{"formula": "HfAuCuIn", "sg": "F-43m", "xc": "PBEsol", "remark": "without LO-TO splitting", "highest optical phonon frequency at Γ [cm^-1]": 142}
{"formula": "monoclinic MoWV3", "sg": "C2/m", "xc": "r2SCAN", "elastic stiffness C44 [GPa]": 65.1, "elastic stiffness C55 [GPa]": 79.2, "elastic stiffness C66 [GPa]": 56.5, "elastic stiffness C15 [GPa]": 12.9, "elastic stiffness C25 [GPa]": -30.1, "elastic stiffness C35 [GPa]": 17.8}
{"formula": "tetragonal HfAg4Te4", "sg": "I-42m", "xc": "r2SCAN", "κ_lat along the a axis at 300 K from the phonon Boltzmann equation in r2SCAN [W/mK]": 0.90, "lattice thermal conductivity along the b axis at 300 K (BTE, r2SCAN) [W/mK]": 0.90, "lattice contribution to the c-axis thermal conductivity at 300 K from Boltzmann transport theory at the r2SCAN level [W/mK]": 0.60, "Λ50 at 300 K (phonon BTE, r2SCAN) [nm]": 64.5, "r2SCAN-BTE orientationally averaged lattice thermal conductivity at 300 K in the isotopically pure limit [W/mK]": 0.80, "4-phonon to total scattering rate ratio for heat-carrying modes (phonon BTE, r2SCAN, 300 K) [%]": 24.1}
{"formula": "cubic Mn5CuSe8", "sg": "F-43m", "xc": "r2SCAN", "remark": "metallic, and in good metals electrons carry most of the heat", "bulk/shear modulus ratio": 3.53, "longitudinal acoustic velocity [km s⁻¹]": 4.19, "shear wave velocity [km s⁻¹]": 1.90, "mean acoustic wave velocity [km s⁻¹]": 2.14, "Debye temperature TD [K]": 230, "κL,min [W/mK]": 0.58}
{"formula": "BaTaO2N", "sg": "P4/mmm", "case": "electrons", "xc": "HSE06 + SOC", "S at carrier concentration 1e+18 cm⁻³ and T = 900 K [μV/K]": -633, "S at carrier concentration 1e+19 cm⁻³ and T = 900 K [μV/K]": -436, "S at carrier concentration 1e+20 cm⁻³ and T = 900 K [μV/K]": -251, "S at carrier concentration 1e+21 cm⁻³ and T = 900 K [μV/K]": -108}
{"formula": "rhombohedral In4ZnP4S", "sg": "R3m", "xc": "r2SCAN+rVV10 and r2SCAN", "maximum longitudinal piezoelectric stress coefficient [C/m²]": 0.09, "piezoelectric coefficient d33 maximized over crystal orientation [pC/N]": 0.8, "largest shear piezoelectric strain coefficient [pC/N]": 0.9, "absolute value of the hydrostatic piezoelectric charge coefficient [pC/N]": 0.6, "maximum longitudinal piezoelectric voltage coefficient [mV m/N]": 7.4, "largest electromechanical coupling k_t² [%]": 0.1}
{"formula": "monoclinic SiO2 (silicon(IV) oxide)", "sg": "C2/c", "xc": "r2SCAN", "me* (DOS) [mₑ]": 0.62, "CB effective density of states at 300 K [cm⁻³]": 1.2e+19, "spacing of the two lowest CBs [eV]": 2.89, "effective mass of holes [mₑ]": 6.5, "hole density-of-states effective mass [mₑ]": 14, "effective density of states in the valence band at 300 K [cm⁻³]": 1.3e+21}
{"formula": "Rh5Si2B", "sg": "Pbam", "xc": "r2SCAN", "calculated band gap Eg [eV]": 0.00}
{"formula": "trigonal RuPbTeO6", "sg": "P312", "case": "(0001) in-plane biaxial strain of +1%", "xc": "HISS", "net spin moment [μB per atom]": 0.22}
{"formula": "I4/mcm Ta2Ni(110) on Fm-3m GeTe(111)", "xc": "r2SCAN+rVV10", "remark": "this method failed a lab check: work of separation", "work of separation [J/m^2]": 3.28}
{"formula": "rock-salt ScN", "sg": "Fm-3m", "case": "(100) surface", "xc": "RPBE", "remark": "on (100), next to N and Sc", "RPBE energy barrier for dissociative chemisorption of H2(g) [eV]": 0.732, "DFT-RPBE transition state energy for dissociative chemisorption of H2 [eV]": 0.73, "RPBE energy of H2 fragments coadsorbed on neighboring sites [eV]": 0.62}
{"formula": "NiAs-type magnesium selenide", "measured": "MgSe (zinc blende, F-43m): band gap = 4.05 eV (300 K)", "xc": "HSE06", "calculated band gap Eg [eV]": 3.36}
{"formula": "orthorhombic Ga3Zn2Ca3", "sg": "Cmcm", "xc": "r2SCAN", "remark": "metallic, and in good metals electrons carry most of the heat", "bulk/shear modulus ratio": 1.56, "longitudinal acoustic velocity [km s⁻¹]": 4.66, "shear wave velocity [km s⁻¹]": 2.74, "mean acoustic wave velocity [km s⁻¹]": 3.04, "Debye temperature TD [K]": 323, "κL,min [W/mK]": 0.72}
{"formula": "hexagonal Hg3Yb", "sg": "P63/mmc", "xc": "r2SCAN", "intensity reflection coefficient at 450 nm [%]": 70, "intensity reflection coefficient at 550 nm [%]": 68, "intensity reflection coefficient at 633 nm [%]": 65, "intensity reflection coefficient at 650 nm [%]": 65}
{"formula": "tetragonal RuAsO4", "sg": "I41md", "xc": "r2SCAN", "ħω_p [eV]": 0.77, "r.m.s. Fermi speed [×10⁵ m/s]": 1.64, "ρ0λ product [×10⁻¹⁶ Ω m²]": 163, "minimum plasma frequency [eV]": 0.59, "Drude plasma energy (maximum over directions) [eV]": 0.84, "product of resistivity and electron mean free path along the most favourable axis [×10⁻¹⁶ Ω m²]": 140}
{"formula": "tetragonal CaSr2", "sg": "I4/mmm", "xc": "r2SCAN", "EFG Vzz (Sr) [×10²¹ V/m²]": -0.51, "Sr-site field-gradient asymmetry parameter": 0.00, "magnitude of the Sr quadrupole coupling constant [MHz]": 3.77, "frequency of the uppermost Sr NQR line [MHz]": 0.629, "EFG Vzz (Ca) [×10²¹ V/m²]": 0.18, "Ca-site field-gradient asymmetry parameter": 0.00}
{"formula": "NbRh3/diamond(001) contact", "xc": "r2SCAN", "interfacial energy per unit area (γ_int) [J/m^2]": 4.29}
{"formula": "orthorhombic Pt2Ru3Y8", "sg": "Cmmm", "xc": "r2SCAN", "worst-axis resistivity scaling figure of merit ρ0 × λ [×10⁻¹⁶ Ω m²]": 28.8}
{"formula": "orthorhombic Au4CaSr3Sb4", "sg": "Fmm2", "xc": "HSE06", "heat of formation [eV per atom]": -0.91}
{"formula": "C13H13AgN6O4", "sg": "P-1", "xc": "r2SCAN+rVV10", "electron occupation of the 4d subshell per silver atom": 9.9, "Ag 4d-band center vs. VBM (occupied states) [eV]": -2.16, "electron occupation of the 2p subshell per carbon atom": 2.6, "C 2p-band center vs. VBM (occupied states) [eV]": -5.47, "electron occupation of the 2p subshell per oxygen atom": 4.4, "O 2p-band center vs. VBM (occupied states) [eV]": -4.06}
{"formula": "triclinic MnAgF6", "sg": "P-1", "case": "T = 300 K", "xc": "r2SCAN+U", "wavenumber below which modes carry 50% of the heat in a polycrystal with 100 nm grains [cm^-1]": 55, "wavenumber below which modes carry 90% of the heat in a polycrystal with 100 nm grains [cm^-1]": 336}
{"formula": "rhombohedral USc2NaO6", "sg": "R3", "xc": "r2SCAN+U", "separation of the two highest valence bands in the VBM spin channel [eV]": 1.36, "ΔE to VB top of opposite spin [eV]": 1.29}
{"formula": "rhombohedral V2Hf3C4N", "sg": "R3m", "xc": "PBEsol", "density of states N(E) averaged over approximately EF ± 0.2 eV [states/eV per atom]": 0.315}
{"formula": "tetragonal FeCoCl4", "sg": "P-42c", "xc": "r2SCAN+U+rVV10", "saturation magnetic polarisation Js [T]": 0.079}
{"formula": "tetragonal SnHg2SiP4", "sg": "I-4", "case": "T = 300 K", "xc": "r2SCAN", "median MFP of heat-carrying phonons [nm]": 100, "median group speed of heat-conducting phonon modes [km s⁻¹]": 2.0, "median τph (heat carriers) [ps]": 46}
{"formula": "tetragonal TlHg2Li3", "sg": "P4/mmm", "xc": "r2SCAN", "electronic density of states N(EF) with SO coupling [per eV per atom]": 0.29}
{"formula": "CrFeB", "sg": "P-62m", "xc": "r2SCAN + SOC", "mL(Fe) with spins along the c direction [μB]": 0.031, "Cr orbital moment for magnetization along [120] [μB]": 0.003}
{"formula": "cubic HgMg3Te4", "sg": "P-43m", "xc": "r2SCAN and r2SCAN+rVV10", "highest polar LO phonon frequency [cm^-1]": 285}
{"formula": "amorphous Sb21Se24.5Te54.5", "xc": "a learned potential", "ρ_mass [g/cm3]": 5.658, "number density of atoms [atoms/nm³]": 29.767, "average coordination": 2.691}
{"formula": "monoclinic SnHgGeAsP", "sg": "Pm", "xc": "HSE06", "calculated band gap Eg [eV]": 0.00}
{"formula": "SrCa4Se5", "sg": "C2/m", "case": "holes", "xc": "r2SCAN + SOC", "S at carrier concentration 1e+18 cm⁻³ and T = 900 K [μV/K]": 641, "S at carrier concentration 1e+19 cm⁻³ and T = 900 K [μV/K]": 444, "S at carrier concentration 1e+20 cm⁻³ and T = 900 K [μV/K]": 252, "S at carrier concentration 1e+21 cm⁻³ and T = 900 K [μV/K]": 99}
{"formula": "orthorhombic Zn2HgTe3", "sg": "C2221", "xc": "LDA", "calculated direct gap Eg,dir [eV]": 0.482}